| formula | space group | method | cell volume (Z = 4) [Å³] |
|---|---|---|---|
| ScZrRuIr | F-43m | r²SCAN+rVV10 | 269.2 |